r2SCAN+rVV10 run on film of Ti2AlC (0001) on Cu2ZnSiTe4 (103) finished: shortest distance across = 2.60 Å, interface dipole = -0.04 eV
r2SCAN+rVV10 with HSE06 band edges run on bilayer with In2Se3-oct on top of TiNBr finished: electron barrier from the lower sheet into the upper = -0.059 eV
PBEsol run on KCuSiC [P4mm] finished: volume = 27.4 Å³/atom
r2SCAN+rVV10 run on amorphous Si92Mg8 oxide (remark: a learned potential made the glass; the cells have voids) finished: harmonic heat capacity (100 K) = 0.264 J/(g K), harmonic heat capacity (150 K) = 0.417 J/(g K), harmonic heat capacity (200 K) = 0.545 J/(g K), harmonic heat capacity (250 K) = 0.653 J/(g K), harmonic heat capacity (300 K) = 0.743 J/(g K), harmonic heat capacity (400 K) = 0.882 J/(g K)